Computed values

a dielectric-dependent hybrid + SOC run on LaAlxLu1−xO3 (x = 0.25)/BaxPb1−xHfO3 (x = 0.5) heterojunction on LaInO3(001) finished: theoretical first layer's gap = 6.325 eV, theoretical second layer's gap = 4.451 eV
HSE06 + SOC run on GaP1−xSbx (x = 0.5)/AlP1−xSbx (x = 0.1875) heterojunction on AlP0.8125Sb0.1875(110) finished: theoretical first layer's gap = 0.834 eV